IrInSn2 intermetallic in Cmcm by DFT (r2SCAN) → elastic constant (C11) 157 GPa, elastic constant (C12) 78.6 GPa, elastic constant (C13) 81.0 GPa, elastic constant (C22) 190 GPa, elastic constant (C23) 67.9 GPa, elastic constant (C33) 149 GPa
Sc6HO in P-31c by revTPSS → calculated band gap 0.0 eV